First-principles data

When Zr₂ON₂ (space group P1) is calculated with r2SCAN, the electron occupation of the 4d subshell per zirconium atom is 1.9, the occupied Zr 4d band centre relative to the VBM is -3.13 eV, the electron occupation of the 2p subshell per oxygen atom is 4.9, the occupied O 2p band centre relative to the VBM is -3.91 eV, the electron occupation of the 2p subshell per nitrogen atom is 4.2 and the occupied N 2p band centre relative to the VBM is -2.03 eV.
We ran r2SCAN+rVV10 and r2SCAN on Cd₄BeSe₅ (space group I4̄) (remark: signs depend on the cell's orientation) and found that its d14 coefficient is 6.1 pC/N, its d15 coefficient is 4.0 pC/N, its d31 coefficient is 2.5 pC/N and its d36 coefficient is 5.5 pC/N.
We ran r2SCAN on Yb2IrGe2 (space group C2/m) and found that its mean net atomic charge of Yb from Bader analysis is 1.44 e, its mean net atomic charge of Ir from Bader analysis is -1.48 e and its mean net atomic charge of Ge from Bader analysis is -0.70 e.
We ran r2SCAN on ZrRh₅In₄ (space group P4/mmm) and found that its ħω_p is 3.62 eV, its RMS Fermi velocity is 4.03 ×10⁵ m/s, its product of resistivity and mean free path is 16.7 ×10⁻¹⁶ Ω m², its minimum unscreened plasma frequency is 2.62 eV, its largest principal value of ω_p is 4.03 eV and its best-axis ρλ is 12.8 ×10⁻¹⁶ Ω m².